{"formula": "tetragonal La3ScMg4 intermetallic", "sg": "No. 123", "xc": "r2SCAN", "net magnetic moment μ [μB per atom]": 0.07}